We ran r2SCAN+rVV10 with HSE06 band edges on a Te_{Cl} center in GaTeCl in No. 58 and found that its ZPL position for hole capture by a center of charge -1 is 1.61 eV, its E_rel (h⁺ capture at q = -1) is 0.21 eV, its avg. phonon energy (h⁺ capture at q = -1) is 21 meV, its lower bound on the Huang–Rhys factor S for hole capture in charge state -1 is 10.0, its classical energy barrier for hole capture by multiphonon emission at charge -1 is 2.32 eV and its emission peak energy for radiative hole capture in charge state -1 is 1.40 eV.

We ran r2SCAN with HSE06 band edges on an Yᵢ center in spinel Y₂MgS₄ (remark: further charges may be stable) and found that its ZPL position for hole capture by a center of charge +2 is 2.13 eV, its E_rel (h⁺ capture at q = +2) is 0.29 eV, its avg. phonon energy (h⁺ capture at q = +2) is 35 meV, its lower bound on the Huang–Rhys factor S for hole capture in charge state +2 is 8.3, its classical energy barrier for hole capture by multiphonon emission at charge +2 is 2.87 eV and its emission peak energy for radiative hole capture in charge state +2 is 1.84 eV.